First-principles data

According to r²SCAN, RuScP in P-62m, No. 189 has a lightness (L*) of 74, a redness (a*) of 0.00, a CIE 1976 b* coordinate of 0.00 and a C*ab of 0.00.

According to r²SCAN, CuPd₂La in Pnma, No. 62 has a Fermi-level density of states of 0.33 per eV per atom.

At the r²SCAN+rVV10 level, Nd₂TeS₂ in P-3m1, No. 164 shows an average on-site harmonic force constant for neodymium of 121 N/m, an average on-site harmonic force constant for tellurium of 66 N/m and an average on-site harmonic force constant for sulfur of 116 N/m.

According to r²SCAN+rVV10, C4H5AgN4S2 in P-1 has a bandgap pressure coefficient αP of -97.4 meV/GPa, a calculated band-gap deformation potential dE_g/d ln V of 1.27 eV, a calculated V(∂Eg^dir/∂V) of 1.52 eV and a hydrostatic bulk modulus of 13.0 GPa.

At the r²SCAN level, Pd3Cu3In2 in Pmmm shows a lightness (L*) of 82, a redness (a*) of 1, a CIE 1976 b* coordinate of 6 and a C*ab of 6.

According to r²SCAN, Pt₂HfScLa₂ in Ibam, No. 72 has an EFG Vzz (Sc) of 2.28 ×10²¹ V/m² and a η of the EFG at Sc of 0.36.

According to r²SCAN, CrMo₄W₅ in P4/mmm, No. 123 has an ωp of 6.00 eV, a root-mean-square Fermi velocity of 6.13 ×10⁵ m/s, a ρ0 × λ of 9.06 ×10⁻¹⁶ Ω m², a minimum plasma frequency of 5.59 eV, a maximum plasma frequency of 6.19 eV and a figure of merit ρλ along the optimal transport axis of 8.59 ×10⁻¹⁶ Ω m².

According to r²SCAN+rVV10, IrBa₈F₂ in C2/m, No. 12 has a total spin magnetic moment with spin-orbit coupling of 1.56 μB per formula unit.

At the r²SCAN level, Ti₆CN₃ in P2₁/m, No. 11 shows an elongation ratio of the Wulff shape of 1.02, a Wulff shape flatness of 1.276, a largest {hkl} Wulff area fraction of 26 %, a mean surface energy of the equilibrium morphology of 2.19 J/m^2, an energy of formation for a particle 5 nanometres in size of -1.191 eV per atom and a particle sphericity from the Wulff construction of 0.90.

At the r²SCAN level, FeSbSe in P21/c (at 300 K) shows an upper cut-off frequency enclosing 50% of the integrated spectral thermal conductivity κ(ω) for 100 nm grains of 88 cm⁻¹ and an upper cut-off frequency enclosing 90% of the integrated spectral thermal conductivity κ(ω) for 100 nm grains of 172 cm⁻¹.

According to r²SCAN, AlBiSr₂S₅ in Cmc2₁, No. 36 has an elastic stiffness constant C11 of 106 GPa, an elastic stiffness constant C12 of 30.6 GPa, an elastic stiffness constant C13 of 31.6 GPa, an elastic stiffness constant C22 of 66.7 GPa, an elastic stiffness constant C23 of 38.7 GPa and an elastic stiffness constant C33 of 66.9 GPa.

At the r²SCAN level, TiTlLiF₆ in P312, No. 149 shows an electron effective mass of 47.00 m₀.